tetragonal AlRuLa2O6 in P4/mmm, No. 123 was studied in CHGNet 0.3.0 (machine-learned potential), where its volume of the conventional unit cell (Z = 1) equals 119.2 Å³.

Within mBEEF, tetragonal Mn3Ti2Y in P4/mmm, No. 123 (remark: doubtful: the cell isn't fully relaxed) is found to have a volume of the conventional unit cell (6 atoms) of 107.4 Å³.